Calculated properties

| compound | symmetry | case | functional | remark | result | measured |
|---|---|---|---|---|---|---|
| Zr2InN | P63/mmc | - | r2SCAN | - | plasma energy 3.7 eV; root mean square Fermi speed 0.48 ×10⁶ m/s; states of both spins at Fermi level 0.41 per eV per atom; electron phonon coupling lambda 0.42; transport electron phonon coupling 0.42; phonon energy below which half of the transport coupling lies 21 meV | - |
| YHgTl | P-3m1 | - | r2SCAN | - | reflectance (450 nm) 57 %; reflectance (550 nm) 58 %; reflectance (633 nm) 58 %; reflectance (650 nm) 59 % | - |
| AgH2F3 | C2/c | - | r2SCAN | - | mean Bader basin volume (Ag) 18.0 Å³; mean Bader basin volume (H) 0.9 Å³; mean Bader basin volume (F) 13.8 Å³ | - |
| Ba8Au2S | C2/m | - | r2SCAN | - | theoretical band gap 0.00 eV | - |
| Cd4Hg2S3TeSe2 | Cm | -1.2% biaxial strain in the (001) plane | PBEsol | - | energy relative to the unstrained cell 2.089 meV/atom; mean in-plane stress, positive in tension -1.020 GPa | - |
| Rh3Te4 | C2/m | - | r2SCAN | - | states at the Fermi level 0.41 per eV per atom | - |
| orthorhombic MgSiN2 | - | +1.6% biaxial strain in the (001) plane, other dimensions held | HSE06+BSE | - | refractive index at 589 nm with excitons 2.161 | - |
| Sr2FeAlO5 | Ima2 | - | r2SCAN+U | - | energy of formation -2.88 eV per atom | - |
| Ga3AlAs3Sb | R3m | - | r2SCAN | - | mean electron mass 0.05 electron masses | - |
| InAl2P3 | Cc | holes | r2SCAN with spin–orbit coupling | - | Seebeck coefficient at 300 K (doping 1e+18 per cm³) 566 μV/K; Seebeck coefficient at 300 K (doping 1e+19 per cm³) 371 μV/K; Seebeck coefficient at 300 K (doping 1e+20 per cm³) 194 μV/K; Seebeck coefficient at 300 K (doping 1e+21 per cm³) 64 μV/K | - |
| Cd2SnSiP4 | I-4 | As at the Si position (AsSi) | r2SCAN with HSE06 band edges | - | emission width at 300 K (hole capture at charge 0) 0.27 eV | - |
| PbS | P6_3mc | +2% biaxial strain in the (0001) plane, other dimensions held | r2SCAN-L | - | mean electron mass 0.24 electron masses | unstrained PbS (halite, Fm-3m): electron mass = 0.16 m_e |
| 1T-MnSe2 | - | - | rVV10 | - | energy of formation -0.44 eV per atom | MnSe2 (Pa-3): formation enthalpy = -180.5 kJ/mol (298 K) |
| TaCo3 | P6_3/mmc | - | EAM (force field) | - | bulk modulus 230 GPa | - |
| KMnO4 | Pnma | holes | HSE06 with spin–orbit coupling | The holes are so heavy that they may hop rather than move in bands, which the calculation assumes | highest power factor over relaxation time (300 K) 11 ×10¹⁰ W/(m K² s); highest power factor over relaxation time (600 K) 14 ×10¹⁰ W/(m K² s); highest power factor over relaxation time (900 K) 14 ×10¹⁰ W/(m K² s) | - |
| ScGaTe2 | R-3m | - | r2SCAN+rVV10 | - | mean Bader basin volume (Sc) 12.1 Å³; mean Bader basin volume (Ga) 21.2 Å³; mean Bader basin volume (Te) 38.6 Å³ | - |